Computed values

- zeta-Fe2N-type W2C: DFT (PBEsol) unit-cell volume (12 atoms) 147.6 Å³
- K2Li2ZrTe4 in C222: DFT (r2SCAN) volume of the unit cell 628.7 Å³, number of formula units Z 2